First-principles data

Ga4V2O9 (space group P-3c1), at 300 K / r2SCAN+U / a-axis lattice thermal conductivity of a single 100 nm grain 4.1 W m-1 K-1 / intragranular κ_lat along the b axis (grain size 100 nm) 4.1 W m-1 K-1 / intragrain lattice thermal conductivity along c for a grain size of 100 nm 5.0 W m-1 K-1
FrNiCoF6 (space group Imma), at 300 K / r2SCAN+U / a-axis lattice thermal conductivity of a single 100 nm grain 1.4 W m-1 K-1 / intragranular κ_lat along the b axis (grain size 100 nm) 1.5 W m-1 K-1 / intragrain lattice thermal conductivity along c for a grain size of 100 nm 1.4 W m-1 K-1
lanthanum iodide (space group Cmcm), at 300 K / r2SCAN+rVV10 / a-axis lattice thermal conductivity of a single 100 nm grain 1.6 W m-1 K-1 / intragranular κ_lat along the b axis (grain size 100 nm) 0.32 W m-1 K-1 / intragrain lattice thermal conductivity along c for a grain size of 100 nm 1.4 W m-1 K-1
InIrSe3 (space group C2/m), at 300 K / r²SCAN / a-axis lattice thermal conductivity of a single 100 nm grain 4.8 W m-1 K-1 / intragranular κ_lat along the b axis (grain size 100 nm) 4.2 W m-1 K-1 / intragrain lattice thermal conductivity along c for a grain size of 100 nm 2.2 W m-1 K-1
hexagonal gadolinium oxysulfide, at 600 K / r²SCAN / a-axis lattice thermal conductivity of a single 100 nm grain 5.2 W m-1 K-1 / intragranular κ_lat along the b axis (grain size 100 nm) 5.2 W m-1 K-1 / intragrain lattice thermal conductivity along c for a grain size of 100 nm 2.9 W m-1 K-1
DyMoO4Cl (space group C2/m), at 300 K / r²SCAN / a-axis lattice thermal conductivity of a single 100 nm grain 1.6 W m-1 K-1 / intragranular κ_lat along the b axis (grain size 100 nm) 1.5 W m-1 K-1 / intragrain lattice thermal conductivity along c for a grain size of 100 nm 1.9 W m-1 K-1
fergusonite thulium niobate, at 600 K / r²SCAN / a-axis lattice thermal conductivity of a single 100 nm grain 2.6 W m-1 K-1 / intragranular κ_lat along the b axis (grain size 100 nm) 2.1 W m-1 K-1 / intragrain lattice thermal conductivity along c for a grain size of 100 nm 2.6 W m-1 K-1
AgGa5Se8 (space group C2), at 300 K / r²SCAN / a-axis lattice thermal conductivity of a single 100 nm grain 1.5 W m-1 K-1 / intragranular κ_lat along the b axis (grain size 100 nm) 1.6 W m-1 K-1 / intragrain lattice thermal conductivity along c for a grain size of 100 nm 1.4 W m-1 K-1
alpha-gadolinium sesquisulfide, at 600 K / r²SCAN / a-axis lattice thermal conductivity of a single 100 nm grain 0.97 W m-1 K-1 / intragranular κ_lat along the b axis (grain size 100 nm) 1.6 W m-1 K-1 / intragrain lattice thermal conductivity along c for a grain size of 100 nm 0.85 W m-1 K-1
Sc3AlO6 (space group Cmc2_1), at 600 K / r²SCAN / a-axis lattice thermal conductivity of a single 100 nm grain 2.7 W m-1 K-1 / intragranular κ_lat along the b axis (grain size 100 nm) 2.1 W m-1 K-1 / intragrain lattice thermal conductivity along c for a grain size of 100 nm 3.2 W m-1 K-1
SrGe2O5 (space group Cmce), at 300 K / r²SCAN / a-axis lattice thermal conductivity of a single 100 nm grain 4.0 W m-1 K-1 / intragranular κ_lat along the b axis (grain size 100 nm) 2.2 W m-1 K-1 / intragrain lattice thermal conductivity along c for a grain size of 100 nm 1.4 W m-1 K-1
HfMoO4 (space group C2/m), at 300 K / r2SCAN+U / a-axis lattice thermal conductivity of a single 100 nm grain 9.3 W m-1 K-1 / intragranular κ_lat along the b axis (grain size 100 nm) 12 W m-1 K-1 / intragrain lattice thermal conductivity along c for a grain size of 100 nm 21 W m-1 K-1
K4Y3SbSe8 (space group R-3m), at 600 K / r2SCAN+rVV10 / a-axis lattice thermal conductivity of a single 100 nm grain 1.5 W m-1 K-1 / intragranular κ_lat along the b axis (grain size 100 nm) 1.5 W m-1 K-1 / intragrain lattice thermal conductivity along c for a grain size of 100 nm 0.90 W m-1 K-1
Sr2(SeO4)F2 (space group C2/c), at 600 K / r²SCAN / a-axis lattice thermal conductivity of a single 100 nm grain 1.1 W m-1 K-1 / intragranular κ_lat along the b axis (grain size 100 nm) 1.1 W m-1 K-1 / intragrain lattice thermal conductivity along c for a grain size of 100 nm 1.3 W m-1 K-1
NaGdSe2 (space group R-3m), at 300 K / r2SCAN+rVV10 / a-axis lattice thermal conductivity of a single 100 nm grain 3.9 W m-1 K-1 / intragranular κ_lat along the b axis (grain size 100 nm) 3.9 W m-1 K-1 / intragrain lattice thermal conductivity along c for a grain size of 100 nm 1.2 W m-1 K-1
Sr3B2Se6 (space group C2/c), at 300 K / r2SCAN+rVV10 / a-axis lattice thermal conductivity of a single 100 nm grain 1.1 W m-1 K-1 / intragranular κ_lat along the b axis (grain size 100 nm) 0.97 W m-1 K-1 / intragrain lattice thermal conductivity along c for a grain size of 100 nm 0.81 W m-1 K-1
calcium indate (space group Cmcm), at 600 K / r²SCAN / a-axis lattice thermal conductivity of a single 100 nm grain 3.6 W m-1 K-1 / intragranular κ_lat along the b axis (grain size 100 nm) 2.4 W m-1 K-1 / intragrain lattice thermal conductivity along c for a grain size of 100 nm 2.5 W m-1 K-1
Lu2GeO5 (space group P21/c), at 300 K / r²SCAN / a-axis lattice thermal conductivity of a single 100 nm grain 1.8 W m-1 K-1 / intragranular κ_lat along the b axis (grain size 100 nm) 2.5 W m-1 K-1 / intragrain lattice thermal conductivity along c for a grain size of 100 nm 2.2 W m-1 K-1
MgCoSiO4 (space group Pnma), at 600 K / r2SCAN+U / a-axis lattice thermal conductivity of a single 100 nm grain 2.1 W m-1 K-1 / intragranular κ_lat along the b axis (grain size 100 nm) 3.6 W m-1 K-1 / intragrain lattice thermal conductivity along c for a grain size of 100 nm 3.7 W m-1 K-1